* triclinic copper tungstate, at 3 GPa: PBEsol calculated electronic band gap 0.0 eV [experimental value: CuWO4 (P-1) at ambient pressure: band gap = 2.25 eV]
* gallium tantalate (space group C2/m), valence-band holes: HSE06 + SOC maximum S²σ/τ at 300 K 19 ×10¹⁰ W/(m K² s), maximum S²σ/τ at 600 K 32 ×10¹⁰ W/(m K² s), maximum S²σ/τ at 900 K 39 ×10¹⁰ W/(m K² s)
* CaLa4Te5 (space group I4/mmm): r2SCAN superconducting gap Δ 0.043 meV, London magnetic penetration depth 61 nm, superconducting coherence length 1900 nm, Sommerfeld constant γ including the electron-phonon factor (1 + λ) 21 mJ/(K² mol of formula units), N_↑(EF) + N_↓(EF) 0.61 per eV per atom, plasma energy ħω_p 3.9 eV
* (3 3 -1) CdZn2O3 surface (space group Cc): r2SCAN γ_surf 1.1 J/m²
* LiTlPu2S4 (space group Cmcm): r2SCAN formation energy -1.7 eV/atom
* Ni2NbO5 (space group P-1): HSE06 calculated electronic band gap 2.3 eV
* TbPdGe2 (space group Immm): r2SCAN bulk modulus B0 111 GPa
* BaAgAs2 (space group Cmcm): r²SCAN+rVV10 ωp 4.93 eV, √⟨v_F²⟩ 8.58 ×10⁵ m/s, λ × ρ0 18.8 ×10⁻¹⁶ Ω m², plasma frequency along the direction where it is lowest 1.16 eV, ωp,max 6.77 eV, ρλ product along the best axis 10.6 ×10⁻¹⁶ Ω m²
* MgCl2/PdSe2 heterobilayer: HSE06 with r²SCAN's spin-orbit shift calculated energy gap of the bottom layer 2.25 eV, calculated energy gap of the top layer 7.44 eV
* CsBeScTe3 (space group Cmcm): r²SCAN+rVV10 conduction-band density-of-states effective mass 1.5 m_e, effective density of states for electrons at T = 300 K 4.7e+19 cm^-3, energy of the next conduction band above the lowest one 0.10 eV, effective hole mass 0.38 m_e, DOS effective mass m*_DOS (holes) 0.71 m_e, effective valence band density of states (300 K) 1.5e+19 cm^-3
* Zr2Rh6C (space group Fm-3m): r2SCAN calculated electronic band gap 0.0 eV
* thallium fluoroberyllate (space group Pnma): r2SCAN Pugh's ductility index (B/G) 3.54, longitudinal elastic wave velocity (vl) 2.51 km s⁻¹, transverse elastic wave velocity vt 1.14 km s⁻¹, vm 1.28 km s⁻¹, θD 150 K, amorphous limit of the lattice thermal conductivity 0.41 W/(m·K)
* NiPdIn2 (space group Fm-3m): r2SCAN real part of the dielectric constant at a wavelength of 633 nm 4.6, imaginary permittivity ε″ at 633 nm 13
* Ga2Al3P5 (space group R3m): PBEsol lowest zone-center optical phonon frequency (negative if imaginary) 63.79 cm⁻¹, κl,avg (300 K) 42.46 W/(m·K), κL (⊥ c, 300 K) 50.56 W/(m·K), direction-averaged lattice contribution to the thermal conductivity at 300 K with every element isotopically pure 43.57 W/(m·K)
* HfZrCoRh (space group F-43m): r2SCAN real part of the dielectric constant at a wavelength of 633 nm 2.4, imaginary permittivity ε″ at 633 nm 19
* Ag2ZrF6 (space group C2/c): r2SCAN electron m* at 11° relative to [101] 0.55 m_e, effective electron mass in the b direction 0.57 m_e, electron m* at 7° relative to [10−1] 0.71 m_e
* HgIn2GaSnP5 (space group C2): r²SCAN+rVV10 net magnetic moment μ 0.0 μB/atom
* Sr3Bi2Se6 (space group R-3m): r²SCAN+rVV10 me* 0.35 m_e
* Hf3Fe6H8 (space group I41/a): PBEsol highest magnetic moment on any atom 1.59 Bohr magnetons, magnetization 0.00 T, absolute value of the spin polarization at EF 0.00 %, energy of the lowest non-ferromagnetic order relative to the ferromagnetic state -11 meV per magnetic atom
* Y3IrAg2 (space group P-3m1): LAK near-Fermi-level density of states (DOS, window half-width ≈ 0.2 eV) 0.681 states/eV per atom
* MgS/ZnS0.6875Te0.3125 on GaAs(001): HSE06 + SOC calculated energy gap of the first layer 4.53 eV
* Sr2LaWO6 (space group P-1): r²SCAN+U avg. Bader charge (Sr) 1.61 e, avg. Bader charge (La) 2.08 e, avg. Bader charge (W) 2.85 e, avg. Bader charge (O) -1.36 e
* SrAlH5 (space group Pbcm): HSE06 ε∞ 4.18, optical refractive index 2.04, optical anisotropy Δn 0.062, reflectivity below the band gap 0.118, optical polarizability 8.92 Å³ per formula unit
* Mg3(BO3)F3 (space group P63/m): r²SCAN+rVV10 shear elastic modulus 68 GPa, elastic modulus 171 GPa